According to r2SCAN, La8Rh2IrPt [No. 10] has a ρλ figure of merit along the worst transport axis of 35.7 ×10⁻¹⁶ Ω m².

At the r2SCAN level, Sc2Au8Ga [Immm] shows a ρλ figure of merit along the worst transport axis of 39.2 ×10⁻¹⁶ Ω m².

According to r2SCAN, Cr3RhIr2 [Imma] has a ρλ figure of merit along the worst transport axis of 9.34 ×10⁻¹⁶ Ω m².

At the r2SCAN level, Ca2Ni2Ge2N [C2/m] shows a ρλ figure of merit along the worst transport axis of 38.2 ×10⁻¹⁶ Ω m².

At the r2SCAN level, La2RhGa8 [No. 123] shows a ρλ figure of merit along the worst transport axis of 38.3 ×10⁻¹⁶ Ω m².

According to r2SCAN, MgZrAgIn [No. 47] has a ρλ figure of merit along the worst transport axis of 20.7 ×10⁻¹⁶ Ω m².

At the r2SCAN level, LuGa2 [No. 74] shows a ρλ figure of merit along the worst transport axis of 18.4 ×10⁻¹⁶ Ω m².

According to r2SCAN+U, rutile CrO2 [P42/mnm] has a ρλ figure of merit along the worst transport axis of 48.6 ×10⁻¹⁶ Ω m² and a charge-current spin polarization Pj of 100 %.

According to r2SCAN+rVV10, Hg2Ga2Br7 [No. 8] has a ρλ figure of merit along the worst transport axis of 229 ×10⁻¹⁶ Ω m² and a charge-current spin polarization Pj of 3 %.

At the r2SCAN+rVV10 level, Ba5SnI4 [No. 87] shows a ρλ figure of merit along the worst transport axis of 39.6 ×10⁻¹⁶ Ω m².

At the r2SCAN level, Y8NiSe4S3 [R-3m] shows a ρλ figure of merit along the worst transport axis of 39.1 ×10⁻¹⁶ Ω m².

According to r2SCAN, Mg3Pd2AgIn3 [No. 189] has a ρλ figure of merit along the worst transport axis of 15.0 ×10⁻¹⁶ Ω m².

According to r2SCAN, Au5Zn5Al2 [No. 166] has a ρλ figure of merit along the worst transport axis of 18.8 ×10⁻¹⁶ Ω m².

At the r2SCAN level, Sc6PSe3S2 [No. 12] shows a ρλ figure of merit along the worst transport axis of 34.8 ×10⁻¹⁶ Ω m².

At the r2SCAN level, Ta6CoRh5 [No. 71] shows a ρλ figure of merit along the worst transport axis of 10.2 ×10⁻¹⁶ Ω m² and a charge-current spin polarization Pj of 0.0 %.

According to r2SCAN, Sc4TaRu5 [No. 123] has a ρλ figure of merit along the worst transport axis of 13.6 ×10⁻¹⁶ Ω m².

According to r2SCAN, Pd8Pt2Sb [C2/m] has a ρλ figure of merit along the worst transport axis of 15.2 ×10⁻¹⁶ Ω m².

According to r2SCAN, Hf2Ti4Au3C3 [C2/c] has a ρλ figure of merit along the worst transport axis of 44.0 ×10⁻¹⁶ Ω m².

According to r2SCAN, HfZn [No. 63] has a ρλ figure of merit along the worst transport axis of 20.2 ×10⁻¹⁶ Ω m².

At the r2SCAN level, Ag2Au8Ga [No. 12] shows a ρλ figure of merit along the worst transport axis of 13.5 ×10⁻¹⁶ Ω m².

At the r2SCAN level, Sr3Pd2Au [Cmmm] shows a ρλ figure of merit along the worst transport axis of 24.2 ×10⁻¹⁶ Ω m².

According to r2SCAN, La6Pt2AuN [No. 14] has a ρλ figure of merit along the worst transport axis of 38.9 ×10⁻¹⁶ Ω m² and a charge-current spin polarization Pj of 3 %.

At the r2SCAN level, Ag12Ga3Sn [No. 123] shows a ρλ figure of merit along the worst transport axis of 11.6 ×10⁻¹⁶ Ω m².

According to r2SCAN, Y2AgZn4Al3 [No. 115] has a ρλ figure of merit along the worst transport axis of 17.4 ×10⁻¹⁶ Ω m².